Pd4Au5 (Immm) / r²SCAN / density of states at the Fermi level with spin-orbit coupling: 0.45 per eV per atom
Y4Te5Se (C2/m) / r2SCAN+rVV10 / density of states at the Fermi level with spin-orbit coupling: 0.10 per eV per atom